Cu3 Se4 Si1 (I-42m) by HSE06+D3 → unit cell volume 317.4 Å³, number of atoms in the cell 16
H1 Hf1 N1 (F-43m) by PBEsol → unit cell volume (Z = 4) 119.4 Å³